DFT results

Experiment gives Zr2Al3 (Fdd2) a density of 4.7 g/cm³ (X-ray density).
Task: estimate the r²SCAN result for Zr2Al3 in P4/m, tetragonal.
Answer: energy above hull 61 meV/atom, cohesive energy 4.95 eV/atom, states at Fermi level 0.50 per eV per atom, unenhanced Sommerfeld coefficient 5.90 mJ/(mol K²) and density 4.71 g/cm³

Q: What does r²SCAN give for Pa2MoSi2 in P4/mbm?
A: The energy above hull is 42 meV/atom, the cohesive energy is 6.05 eV/atom, the states at Fermi level is 0.89 per eV per atom, the unenhanced Sommerfeld coefficient is 10.50 mJ/(mol K²), the density is 10.45 g/cm³ and the formation energy with spin-orbit coupling is -0.539 eV/atom.

Q: What does PET-MAD, harmonic, on a structure that the potential relaxed and DFT didn't give for La2Mg3Ge3 in Pnma, orthorhombic?
A: The ratio of the lowest phonon gap's upper edge to its lower (1 if there is no gap) by a learned potential is 1.08, the zero-point energy by a learned potential is 29.1 meV per atom and the vibrational entropy at 298 K by a learned potential is 282.4 J/(mol K).

Task: estimate the PBEsol+DMFT result for ZrNi2Cd5 in I4/mmm, tetragonal (at the lattice parameters of ZrNi2Al5).
Answer: electronic heat capacity coefficient γ 11.704 mJ/(mol K²)

Task: estimate the r²SCAN result for PuTc2Ge2C in P4/mmm.
Answer: energy above hull 8 meV/atom, cohesive energy 5.55 eV/atom, states at Fermi level 1.06 per eV per atom, unenhanced Sommerfeld coefficient 15.00 mJ/(mol K²), density 10.57 g/cm³ and formation energy with spin-orbit coupling -0.355 eV/atom

Q: What does r²SCAN give for Pd5CuZn6 in Cmmm, orthorhombic?
A: The energy above hull is 14 meV/atom, the cohesive energy is 3.27 eV/atom, the states at Fermi level is 0.23 per eV per atom, the unenhanced Sommerfeld coefficient is 6.6 mJ/(mol K²) and the density is 9.95 g/cm³.

Q: What does r²SCAN+U give for Ba4NiSbO8 in Cmmm, orthorhombic?
A: The vibrational entropy (50 K) is 29 J/(mol K), the vibrational entropy (100 K) is 102 J/(mol K), the vibrational entropy (200 K) is 244 J/(mol K), the vibrational entropy (298 K) is 353 J/(mol K), the vibrational entropy (600 K) is 575 J/(mol K) and the vibrational entropy (1000 K) is 749 J/(mol K).

Q: What does r²SCAN+rVV10 give for AgPb4O4Cl in P4/n, tetragonal?
A: The isochoric heat capacity (50 K) is 96 J/(mol K), the isochoric heat capacity (100 K) is 150 J/(mol K), the isochoric heat capacity (200 K) is 202 J/(mol K), the isochoric heat capacity (298 K) is 223 J/(mol K), the isochoric heat capacity (600 K) is 242 J/(mol K) and the isochoric heat capacity (1000 K) is 247 J/(mol K).

Task: estimate the PBEsol+DMFT result for MoAl3 in P4/mmm, tetragonal.
Answer: electronic heat capacity coefficient γ 5.940 mJ/(mol K²)

Task: estimate the r²SCAN result for SrCa3Au in Pm-3m, cubic.
Answer: energy above hull 38 meV/atom, cohesive energy 2.66 eV/atom, states at Fermi level 0.55 per eV per atom, unenhanced Sommerfeld coefficient 6.45 mJ/(mol K²), density 3.35 g/cm³ and formation energy with spin-orbit coupling -0.375 eV/atom

Q: What does r²SCAN+rVV10 give for Ba2TeI in R-3m, rhombohedral?
A: The energy above hull is 0.0 meV/atom, the cohesive energy is 3.98 eV/atom, the states at Fermi level is 0.45 per eV per atom, the unenhanced Sommerfeld coefficient is 4.20 mJ/(mol K²), the density is 5.20 g/cm³ and the formation energy with spin-orbit coupling is -1.866 eV/atom.

In the lab, UCoGe (Pnma) shows a Sommerfeld coefficient of 57 mJ/(mol K²) (TiNiSi type).
Task: estimate the r²SCAN result for UCoGe in Pnma.
Answer: energy above hull 0.0 meV/atom, cohesive energy 5.09 eV/atom, states at Fermi level 0.48 per eV per atom, unenhanced Sommerfeld coefficient 3.39 mJ/(mol K²), density 11.6 g/cm³ and formation energy with spin-orbit coupling -0.427 eV/atom

Task: estimate the r²SCAN result for Ca3NiAu in C2/m, monoclinic.
Answer: energy above hull 61 meV/atom, cohesive energy 3.24 eV/atom, states at Fermi level 0.66 per eV per atom, unenhanced Sommerfeld coefficient 7.80 mJ/(mol K²), density 4.73 g/cm³ and formation energy with spin-orbit coupling -0.382 eV/atom

Task: estimate the r²SCAN result for Nb3N in Pnma, orthorhombic.
Answer: energy above hull 76 meV/atom, cohesive energy 6.73 eV/atom, states at Fermi level 0.30 per eV per atom, unenhanced Sommerfeld coefficient 2.80 mJ/(mol K²) and density 8.04 g/cm³

Q: What does r²SCAN give for CoPdPtAu in P4mm, tetragonal?
A: The energy above hull is 73 meV/atom, the cohesive energy is 4.53 eV/atom, the states at Fermi level is 0.54 per eV per atom, the unenhanced Sommerfeld coefficient is 5.12 mJ/(mol K²), the density is 15.56 g/cm³ and the formation energy with spin-orbit coupling is -0.047 eV/atom.

Task: estimate the GGA-PBEsol result for SrMg2P2 in P-3m1, trigonal.
Answer: lowest optical phonon at the zone centre (negative if imaginary) 130.3 cm⁻¹, mean linear thermal expansion coefficient at 300 K 12.07 10⁻⁶/K, thermal expansion coefficient across the c axis at 300 K 10.53 10⁻⁶/K, thermal expansion coefficient along the c axis at 300 K 15.16 10⁻⁶/K, mean Grüneisen parameter at 300 K 1.262 and heat capacity at constant pressure at 300 K 114.50 J/(mol K)

Task: estimate the r²SCAN result for Ti4ZnGa5 in P4/m, tetragonal.
Answer: energy above hull 24 meV/atom, cohesive energy 3.91 eV/atom, states at Fermi level 0.53 per eV per atom, unenhanced Sommerfeld coefficient 12.4 mJ/(mol K²) and density 6.51 g/cm³

Task: estimate the r²SCAN result for Ti5Mo in P4/mmm, tetragonal.
Answer: energy above hull 80 meV/atom, cohesive energy 4.81 eV/atom, states at Fermi level 1.51 per eV per atom, unenhanced Sommerfeld coefficient 21.42 mJ/(mol K²) and density 5.44 g/cm³

Q: What does r²SCAN give for Ca3Ga3Al2 in Cmcm, orthorhombic?
A: The energy above hull is 0.0 meV/atom, the cohesive energy is 3.25 eV/atom, the states at Fermi level is 0.27 per eV per atom, the unenhanced Sommerfeld coefficient is 5.12 mJ/(mol K²) and the density is 3.51 g/cm³.

Task: estimate the r²SCAN+rVV10 result for PtBi2Te in Pnma, orthorhombic.
Answer: energy above hull 130 meV/atom, cohesive energy 3.60 eV/atom, states at Fermi level 0.25 per eV per atom, unenhanced Sommerfeld coefficient 2.40 mJ/(mol K²), density 11.53 g/cm³ and formation energy with spin-orbit coupling -0.089 eV/atom

Task: estimate the r²SCAN result for FePt6Sn in P4/mmm, tetragonal.
Answer: energy above hull 8 meV/atom, cohesive energy 5.59 eV/atom, states at Fermi level 0.49 per eV per atom, unenhanced Sommerfeld coefficient 9.28 mJ/(mol K²), density 18.02 g/cm³ and formation energy with spin-orbit coupling -0.308 eV/atom

Q: What does r²SCAN+U give for ScIn2CrO6 in R3, rhombohedral?
A: The vibrational entropy (50 K) is 8 J/(mol K), the vibrational entropy (100 K) is 37 J/(mol K), the vibrational entropy (200 K) is 112 J/(mol K), the vibrational entropy (298 K) is 180 J/(mol K), the vibrational entropy (600 K) is 331 J/(mol K) and the vibrational entropy (1000 K) is 453 J/(mol K).

Task: estimate the r²SCAN result for BaLa5In3 in P-62m, hexagonal.
Answer: energy above hull 25 meV/atom, cohesive energy 3.67 eV/atom, states at Fermi level 0.65 per eV per atom, unenhanced Sommerfeld coefficient 13.77 mJ/(mol K²) and density 6.34 g/cm³

Q: What does r²SCAN+rVV10 give for Rb2RhBr2Cl4 in I4/mmm, tetragonal?
A: The energy above hull is 23 meV/atom, the cohesive energy is 3.15 eV/atom, the states at Fermi level is 0.54 per eV per atom, the unenhanced Sommerfeld coefficient is 11.52 mJ/(mol K²) and the density is 3.91 g/cm³.

Q: What does r²SCAN+rVV10 give for non-crystalline In0.55Zn0.26W0.19O1.66 (remark: a learned potential made the glass)?
A: The vibrational entropy at 300 K is 2.73 k_B per atom and the zero-point energy is 63.5 meV/atom.

Task: estimate the PET-OMAD-S (machine-learned potential) result for ordered W0.5Mo0.5Pt in P4/mmm, tetragonal.
Answer: lowest optical phonon at the zone centre (negative if imaginary) 89.53 cm⁻¹, mean linear thermal expansion coefficient at 300 K 7.333 10⁻⁶/K, thermal expansion coefficient across the c axis at 300 K 11.43 10⁻⁶/K, thermal expansion coefficient along the c axis at 300 K -0.860 10⁻⁶/K, mean Grüneisen parameter at 300 K 2.433 and heat capacity at constant pressure at 300 K 48.70 J/(mol K)

Task: estimate the PBEsol+DMFT result for ZrMo6P4 in P-6m2, hexagonal.
Answer: electronic heat capacity coefficient γ 19.54 mJ/(mol K²)

Task: estimate the r²SCAN+U result for BaLaMn2O5 in P4/mmm, tetragonal.
Answer: energy above hull 0.0 meV/atom, states at Fermi level 0.08 per eV per atom, unenhanced Sommerfeld coefficient 1.71 mJ/(mol K²) and density 6.22 g/cm³

Q: What does r²SCAN give for Na2RuNbO6 in P21/c, monoclinic?
A: The energy above hull is 10 meV/atom, the cohesive energy is 5.26 eV/atom, the states at Fermi level is 0.03 per eV per atom, the unenhanced Sommerfeld coefficient is 0.6 mJ/(mol K²) and the density is 4.95 g/cm³.

Q: What does r²SCAN give for LaPtCuIn2 in P4/nmm, tetragonal?
A: The energy above hull is 73 meV/atom, the cohesive energy is 4.31 eV/atom, the states at Fermi level is 0.72 per eV per atom, the unenhanced Sommerfeld coefficient is 8.50 mJ/(mol K²), the density is 9.36 g/cm³ and the formation energy with spin-orbit coupling is -0.641 eV/atom.

Q: What does PBEsol+DMFT give for FePb2 in P42/mnm, tetragonal (remark: not the ground state)?
A: The electronic heat capacity coefficient γ is 15.309 mJ/(mol K²).

In the lab, Ag2Te (P21/c) shows a cohesive energy of 2.82 eV per atom (heats of formation), a density of 8.402 g/cm³ (hessite, calculated from X-ray cell) and a formation enthalpy of -37.2 kJ/mol (298 K).
Task: estimate the r²SCAN result for β-Ag2Te.
Answer: energy above hull 9 meV/atom, cohesive energy 2.76 eV/atom, states at Fermi level 0.013 per eV per atom, unenhanced Sommerfeld coefficient 0.09 mJ/(mol K²), density 8.24 g/cm³ and formation energy with spin-orbit coupling -0.088 eV/atom